HSE06 hybrid DFT run on BaSnSi3O9 (P-6c2), Al_Sn defect (remark: further charges may be stable) finished: charge-state transition level (0/-) referenced to the VBM = 0.98 eV, charge-state transition level (0/-) under the CBM = 4.82 eV
PET-OMat-S (machine-learned potential) run on Ru3Co5 (Cmmm) finished: mean atomic volume = 11.8 A^3/atom
r2SCAN meta-GGA run on SrZnSn5 (Cc) finished: formation energy from the elements = -0.20 eV atom⁻¹
DFT (PBEsol) run on ordered CsPbI1.5ClBr0.5 (Amm2) finished: formation energy from the elements = -1.35 eV atom⁻¹
HSE06+SOC run on orthorhombic Ga2Se3 (Imm2) finished: Seebeck coefficient S of the undoped material at 900 K = -554 μV K⁻¹
r2SCAN+rVV10 run on CuC10N2H6Br6 (P-1) finished: electron effective mass along a direction 10° from [001] = 14 m₀, effective mass mn* for electrons 7° away from the a axis = 19 m₀
r2SCAN+rVV10 run on Y4IrTeSe2 (P2/m) finished: DOS at EF = 0.47 per eV per atom
r2SCAN meta-GGA run on Ca2GaIO6 (R3) finished: effective mass of electrons = 0.90 m₀
r2SCAN meta-GGA run on Ba3Sr4Mg2 (C2/m) finished: Pugh's ratio B/G = 1.64, speed of longitudinal sound waves = 2.75 km s⁻¹, shear sound velocity = 1.59 km s⁻¹, average sound speed v_avg = 1.77 km s⁻¹, θ_Debye = 142 K, minimum phonon thermal conductivity = 0.24 W/mK
r2SCAN meta-GGA run on Ti2MnNiRh2Al2 (P-4m2) finished: stiffness matrix element C11 = 344 GPa, stiffness matrix element C12 = 112 GPa, stiffness matrix element C13 = 147 GPa, stiffness matrix element C33 = 299 GPa, stiffness matrix element C44 = 116 GPa, stiffness matrix element C66 = 82.5 GPa
r2SCAN+U run on SrFeMoO4 (Pmc21) finished: magnetic moment per atom = 0.29 μ_B/atom
r2SCAN+rVV10 with HSE06 band edges run on Cu2HgSiTe4(001) [I-42m] covered by BaH2(001) [Pnma] finished: valence band discontinuity ΔEv (positive if higher in BaH2) = -1.17 eV, conduction band discontinuity ΔEc (positive if higher in BaH2) = 2.02 eV